formula	symmetry	theory	result
Sr6RhAg	P-31c, trigonal	DFT (r2SCAN)	EFG Vzz (Ag) 1.08 ×10²¹ V/m²; electric field gradient asymmetry η at the silver nucleus 0.00
maricite NaMnPO4	-	r2SCAN+U	EFG Vzz (Na) -1.09 ×10²¹ V/m²; electric field gradient asymmetry η at the sodium nucleus 0.92; magnitude of the Na quadrupole coupling constant 2.73 MHz; highest-frequency Na NQR line 1.55 MHz; EFG Vzz (Mn) -6.66 ×10²¹ V/m²; electric field gradient asymmetry η at the manganese nucleus 0.89
CeCo2GeN	Cmcm, orthorhombic	DFT (r2SCAN)	EFG Vzz (Co) -0.78 ×10²¹ V/m²; electric field gradient asymmetry η at the cobalt nucleus 0.63; magnitude of the Co quadrupole coupling constant 7.89 MHz; highest-frequency Co NQR line 1.62 MHz; EFG Vzz (Ge) 2.81 ×10²¹ V/m²; electric field gradient asymmetry η at the germanium nucleus 0.17
Ni5Sb	Cmme, orthorhombic	DFT (r2SCAN)	EFG Vzz (Sb) 3.35 ×10²¹ V/m²; electric field gradient asymmetry η at the antimony nucleus 0.31; magnitude of the Sb quadrupole coupling constant 44.0 MHz; highest-frequency Sb NQR line 12.9 MHz
Rb3Cr2NpSe6	C2/m, monoclinic	r2SCAN+rVV10	EFG Vzz (Cr) -0.46 ×10²¹ V/m²; electric field gradient asymmetry η at the chromium nucleus 0.38; magnitude of the Cr quadrupole coupling constant 1.67 MHz; highest-frequency Cr NQR line 0.855 MHz
beta-BaP2O6	-	DFT (r2SCAN)	EFG Vzz (Ba) -7.13 ×10²¹ V/m²; electric field gradient asymmetry η at the barium nucleus 0.98; magnitude of the Ba quadrupole coupling constant 40.7 MHz; highest-frequency Ba NQR line 23.4 MHz
BaHo2PdO5	P4/mbm, tetragonal	DFT (r2SCAN)	EFG Vzz (Ba) -8.72 ×10²¹ V/m²; electric field gradient asymmetry η at the barium nucleus 0.00; magnitude of the Ba quadrupole coupling constant 49.7 MHz; highest-frequency Ba NQR line 24.9 MHz
C12H13N3S	P-1, triclinic	r2SCAN+rVV10	EFG Vzz (S) -21.7 ×10²¹ V/m²; electric field gradient asymmetry η at the sulfur nucleus 0.84; magnitude of the S quadrupole coupling constant 36.4 MHz; highest-frequency S NQR line 20.2 MHz
MnGeOTe	P21/m, monoclinic	DFT (r2SCAN)	EFG Vzz (Te) 5.17 ×10²¹ V/m²; electric field gradient asymmetry η at the tellurium nucleus 0.00
ordered LiInSe1.5S0.5	C2, monoclinic	r2SCAN+rVV10	EFG Vzz (Li) -0.048 ×10²¹ V/m²; electric field gradient asymmetry η at the lithium nucleus 0.49; magnitude of the Li quadrupole coupling constant 0.046 MHz; highest-frequency Li NQR line 0.024 MHz; EFG Vzz (In) -0.56 ×10²¹ V/m²; electric field gradient asymmetry η at the indium nucleus 0.67
BaDyFe2O5	Pmma, orthorhombic	r2SCAN+U	EFG Vzz (Ba) 7.92 ×10²¹ V/m²; electric field gradient asymmetry η at the barium nucleus 0.22; magnitude of the Ba quadrupole coupling constant 45.2 MHz; highest-frequency Ba NQR line 22.8 MHz
AgInS2	Pmn21, orthorhombic	r2SCAN+rVV10	EFG Vzz (Ag) 7.11 ×10²¹ V/m²; electric field gradient asymmetry η at the silver nucleus 0.01; EFG Vzz (In) -12.0 ×10²¹ V/m²; electric field gradient asymmetry η at the indium nucleus 0.08; magnitude of the In quadrupole coupling constant 225 MHz; highest-frequency In NQR line 37.5 MHz
CuAg5Au2	Pbam	DFT (r2SCAN)	EFG Vzz (Cu) -1.79 ×10²¹ V/m²; electric field gradient asymmetry η at the copper nucleus 0.94; magnitude of the Cu quadrupole coupling constant 9.50 MHz; highest-frequency Cu NQR line 5.41 MHz
Y6GeSi2S3	C2/m, monoclinic	DFT (r2SCAN)	EFG Vzz (Ge) -1.36 ×10²¹ V/m²; electric field gradient asymmetry η at the germanium nucleus 0.44; magnitude of the Ge quadrupole coupling constant 6.46 MHz; highest-frequency Ge NQR line 1.06 MHz; EFG Vzz (Si) -0.47 ×10²¹ V/m²; electric field gradient asymmetry η at the silicon nucleus 0.10
SrYFe2O6	Pmn21	r2SCAN+U	EFG Vzz (Fe) -1.47 ×10²¹ V/m²; electric field gradient asymmetry η at the iron nucleus 0.26
Mn3TiO8	R-3m, rhombohedral	r2SCAN+U+rVV10	EFG Vzz (Mn) 2.52 ×10²¹ V/m²; electric field gradient asymmetry η at the manganese nucleus 0.19; magnitude of the Mn quadrupole coupling constant 20.1 MHz; highest-frequency Mn NQR line 6.00 MHz; EFG Vzz (Ti) 5.87 ×10²¹ V/m²; electric field gradient asymmetry η at the titanium nucleus 0.00
TaWNi6	Pmm2, orthorhombic	DFT (r2SCAN)	EFG Vzz (Ta) 8.63 ×10²¹ V/m²; electric field gradient asymmetry η at the tantalum nucleus 0.16; magnitude of the Ta quadrupole coupling constant 661 MHz; highest-frequency Ta NQR line 141 MHz; EFG Vzz (W) 8.47 ×10²¹ V/m²; electric field gradient asymmetry η at the tungsten nucleus 0.73
Rb2NiCo2S4	Fmmm, orthorhombic	DFT (r2SCAN)	EFG Vzz (Rb) -2.97 ×10²¹ V/m²; electric field gradient asymmetry η at the rubidium nucleus 0.18; magnitude of the Rb quadrupole coupling constant 9.60 MHz; highest-frequency Rb NQR line 4.83 MHz; EFG Vzz (Ni) -11.8 ×10²¹ V/m²; electric field gradient asymmetry η at the nickel nucleus 0.64
Tl3HBr4	Pmn21	r2SCAN+rVV10	EFG Vzz (H) 0.57 ×10²¹ V/m²; electric field gradient asymmetry η at the hydrogen nucleus 0.01; magnitude of the H quadrupole coupling constant 0.039 MHz; highest-frequency H NQR line 0.029 MHz
CaPb2US6	P21/c, monoclinic	r2SCAN+rVV10	EFG Vzz (Ca) 0.70 ×10²¹ V/m²; electric field gradient asymmetry η at the calcium nucleus 0.96; magnitude of the Ca quadrupole coupling constant 0.686 MHz; highest-frequency Ca NQR line 0.132 MHz; EFG Vzz (Pb) 14.1 ×10²¹ V/m²; electric field gradient asymmetry η at the lead nucleus 0.35
BaSn(OH)6	P21/c, monoclinic	DFT (r2SCAN)	EFG Vzz (Ba) 8.71 ×10²¹ V/m²; electric field gradient asymmetry η at the barium nucleus 0.11; magnitude of the Ba quadrupole coupling constant 49.7 MHz; highest-frequency Ba NQR line 24.9 MHz
ordered ZnSiAs1.5P0.5	C2, monoclinic	DFT (r2SCAN)	EFG Vzz (Zn) 1.54 ×10²¹ V/m²; electric field gradient asymmetry η at the zinc nucleus 0.73; magnitude of the Zn quadrupole coupling constant 4.54 MHz; highest-frequency Zn NQR line 1.26 MHz; EFG Vzz (Si) -0.191 ×10²¹ V/m²; electric field gradient asymmetry η at the silicon nucleus 0.99
ordered Cs0.125Rb0.375K0.5Br	R-3m, rhombohedral	r2SCAN+rVV10	EFG Vzz (Cs) -2.06 ×10²¹ V/m²; electric field gradient asymmetry η at the cesium nucleus 0.00; magnitude of the Cs quadrupole coupling constant 0.171 MHz; highest-frequency Cs NQR line 0.037 MHz; EFG Vzz (Rb) -1.31 ×10²¹ V/m²; electric field gradient asymmetry η at the rubidium nucleus 0.56
FeRh4Zn2Ga	P4/mmm, tetragonal	DFT (r2SCAN)	EFG Vzz (Fe) -0.57 ×10²¹ V/m²; electric field gradient asymmetry η at the iron nucleus 0.00; EFG Vzz (Rh) 0.19 ×10²¹ V/m²; electric field gradient asymmetry η at the rhodium nucleus 0.82; EFG Vzz (Ga) 0.09 ×10²¹ V/m²; electric field gradient asymmetry η at the gallium nucleus 0.00
MnTe2O5	Pbcn	r2SCAN+U	EFG Vzz (Mn) -1.62 ×10²¹ V/m²; electric field gradient asymmetry η at the manganese nucleus 0.18; magnitude of the Mn quadrupole coupling constant 12.9 MHz; highest-frequency Mn NQR line 3.85 MHz; EFG Vzz (Te) -48.3 ×10²¹ V/m²; electric field gradient asymmetry η at the tellurium nucleus 0.54
Ti3PdC	I4/mcm	DFT (r2SCAN)	EFG Vzz (Pd) -0.22 ×10²¹ V/m²; electric field gradient asymmetry η at the palladium nucleus 0.00; magnitude of the Pd quadrupole coupling constant 3.51 MHz; highest-frequency Pd NQR line 1.05 MHz; EFG Vzz (C) 0.01 ×10²¹ V/m²
Hf2TiInC	P4/mmm, tetragonal	DFT (r2SCAN)	EFG Vzz (Hf) -53.4 ×10²¹ V/m²; electric field gradient asymmetry η at the hafnium nucleus 0.06; magnitude of the Hf quadrupole coupling constant 4355 MHz; highest-frequency Hf NQR line 933 MHz; EFG Vzz (Ti) -12.2 ×10²¹ V/m²; electric field gradient asymmetry η at the titanium nucleus 0.00
ScCu12	I4/mmm, tetragonal	DFT (r2SCAN)	EFG Vzz (Sc) -0.14 ×10²¹ V/m²; electric field gradient asymmetry η at the scandium nucleus 0.00; magnitude of the Sc quadrupole coupling constant 0.768 MHz; highest-frequency Sc NQR line 0.165 MHz
CaCu5In	R-3m, rhombohedral	DFT (r2SCAN)	EFG Vzz (In) -3.49 ×10²¹ V/m²; electric field gradient asymmetry η at the indium nucleus 0.00; magnitude of the In quadrupole coupling constant 65.1 MHz; highest-frequency In NQR line 10.8 MHz
Tl2CdMoF6	Fm-3m, cubic	r2SCAN+U	EFG Vzz (Tl) 0.00 ×10²¹ V/m²; EFG Vzz (Cd) 0.00 ×10²¹ V/m²; EFG Vzz (Mo) 0.00 ×10²¹ V/m²; EFG Vzz (F) 8.88 ×10²¹ V/m²; electric field gradient asymmetry η at the fluorine nucleus 0.00
LaRhBi3	Pbcm, orthorhombic	r2SCAN+rVV10	EFG Vzz (La) 3.18 ×10²¹ V/m²; electric field gradient asymmetry η at the lanthanum nucleus 0.76; magnitude of the La quadrupole coupling constant 15.8 MHz; highest-frequency La NQR line 3.19 MHz; EFG Vzz (Rh) 1.44 ×10²¹ V/m²; electric field gradient asymmetry η at the rhodium nucleus 0.08
C6H6AgNO3S	P21/c, monoclinic	r2SCAN+rVV10	EFG Vzz (S) -1.92 ×10²¹ V/m²; electric field gradient asymmetry η at the sulfur nucleus 0.35; magnitude of the S quadrupole coupling constant 3.21 MHz; highest-frequency S NQR line 1.64 MHz